Simulation summary

rhombohedral CdK4As2 (R-3m, no. 166), constrained to the K4CdP2 lattice by GGA-PBEsol -> computed minimum direct energy gap 0.894 eV
monoclinic ErLa2Cs3Te6 (C2/m, no. 12) by r²SCAN+rVV10 -> valence-band separation E_v1 − E_v2 0.00 eV
Sr2RhIr3As4 (P-4m2) by r²SCAN -> product of resistivity and electron mean free path along the least favourable axis 122 ×10⁻¹⁶ Ω m², spin polarisation of the current -4 %
tetragonal CrMnCoO4 (P4122, no. 91), T = 600 K by r²SCAN+U -> κ_L ∥ a (within one 100 nm grain) 5.4 W/mK, lattice contribution to the thermal conductivity along b within one grain of size 100 nm 5.4 W/mK, single-grain lattice thermal conductivity κ_l (c axis, 100 nm grain) 4.6 W/mK
tetragonal GaCrTi2 (P4/mmm, no. 123) by r²SCAN -> magnetic moment 0.00 Bohr magnetons per atom
triclinic BaPuO4(OH)·H2O (P-1, no. 2) by r²SCAN+U -> barium electric field gradient (V_zz) 9.73 ×10²¹ V/m², Ba quadrupolar asymmetry parameter η_Q 0.61, magnitude of C_Q(Ba) 55.5 MHz, highest pure quadrupole resonance frequency of barium 29.4 MHz
monoclinic La4GeSbSe2 (P2/m, no. 10) by r²SCAN+rVV10 -> avg. Bader vol. (La) 23.9 Å^3, avg. Bader vol. (Ge) 37.4 Å^3, avg. Bader vol. (Sb) 41.7 Å^3, avg. Bader vol. (Se) 35.1 Å^3
cubic NbTi3Sr4O12 (Im-3m, no. 229) by r²SCAN+U -> modulus of rigidity 114 GPa, tensile modulus 284 GPa, Poisson's ratio ν 0.25, density ρ 5.27 g/cm3, incompressibility K 187 GPa, A_U 0.03
rhombohedral AuYTe2 (R3m, no. 160) by r²SCAN+rVV10 -> E_exf 17.8 meV/Å², E_exfol/atom 79 meV per atom, work function difference ΔΦ between the two faces of the monolayer 0.12 eV, monolayer thickness t (top to bottom atomic plane) 3.89 angstrom
rhombohedral SrLi4As2 (R-3m, no. 166), (11-20) facet, d_slab = 10.9 Å by LDA -> surface EA 3.12 eV
WNi3 (I4/mmm), (112) surface by the study of adsorption in HSE06+D4 (starting from r²SCAN's structures) -> energy change on hydrogen adsorption using the HSE06 hybrid functional with Grimme's D4 dispersion -1.08 eV, energy change on chlorine adsorption using the HSE06 hybrid functional with Grimme's D4 dispersion -2.26 eV, HSE06+D4 adsorption energy difference (H minus Cl) 1.18 eV
cubic sodium tetraselenoantimonate, P = 6 GPa by GGA-PBEsol -> computed minimum direct energy gap 0.618 eV
trigonal Cr2Na3H9 (P-3m1, no. 164) by r²SCAN (remark: has imaginary modes) -> largest imaginary phonon frequency -119 cm⁻¹, largest phonon frequency in the Brillouin zone 1906 cm⁻¹, highest long-wavelength LO phonon frequency ω_LO 1905 cm⁻¹
tetragonal In2CuZr (P4/mmm, no. 123) by r²SCAN -> volume per atom 19.4 A^3/atom
monoclinic Sr2MgB2O6 (C2/m, no. 12) by r²SCAN -> elastic stiffness C11 254 GPa, elastic stiffness C12 76.4 GPa, elastic stiffness C13 51.5 GPa, elastic stiffness C22 296 GPa, elastic stiffness C23 47.0 GPa, elastic stiffness C33 143 GPa
YPSe3S (P-1), Mg on Y's site, in the growth that favours it most by r²SCAN+rVV10 with HSE06 band edges (remark: further charges may be stable) -> charge-state +3 formation energy (E_F at the VB maximum) 1.36 eV, charge-state 0 formation energy (E_F at the VB maximum) 1.13 eV, charge-state -1 formation energy (E_F at the VB maximum) 1.99 eV
tetragonal RhPtW (P4/nmm, no. 129) by PET-OMat-S (machine-learned potential) -> softest optical mode frequency at q = 0 (negative if unstable) 45.17 cm⁻¹
rhombohedral ordered ScSe0.2S0.8 (R-3m, no. 166) by r²SCAN -> largest phonon frequency in the Brillouin zone 335 cm⁻¹, average phonon wavenumber 211 cm⁻¹, Debye characteristic temperature from the first moment of the phonon spectrum 404 K, largest gap in the phonon spectrum 55 cm⁻¹, ZPE 39.2 meV per atom, specific heat capacity at constant volume c_V (T = 298 K) 0.524 J g⁻¹ K⁻¹
orthorhombic SrZnO2 (strontium zincate) (Pnma, no. 62), T = 300 K by r²SCAN -> size of cubic forces relative to harmonic forces in per cent for classical thermal motion 21, 4ph percentage of the scattering rate of heat-carrying modes 6, percentage of lattice thermal conductivity from wave-like tunnelling 6
Rb3Ba2PuO6 (C2/m) by r²SCAN -> Pu–O nearest-neighbor distance 2.18 angstrom, Ba–O nearest-neighbor distance 2.69 angstrom, Rb–O nearest-neighbor distance 2.85 angstrom
monoclinic ordered SnTe0.2S0.8 (C2/m, no. 12), electrons by HSE06 with spin–orbit coupling -> maximum PF/τ at 600 K with a Seebeck coefficient of at least 100 μV/K in magnitude 28 ×10¹⁰ W/(m K² s)
tetragonal Rh4WMg3 (I4/mmm, no. 139), (100) facet, d_slab = 10.9 Å by SOGGA -> computed electronic band gap 0.00 eV
LiAgBa2Br6 (P21/c) by r²SCAN+rVV10 -> valence-band separation E_v1 − E_v2 0.00 eV
tetragonal Ga12AgMg3 (P4/mmm, no. 123) by r²SCAN -> Ag 4d electron count per atom (filled states) 9.7, occupied Ag 4d band centre relative to E_F -5.37 eV, Ga 4s electron count per atom (filled states) 1.3, occupied Ga 4s band centre relative to E_F -5.60 eV, Ga 4p electron count per atom (filled states) 2.1, occupied Ga 4p band centre relative to E_F -4.00 eV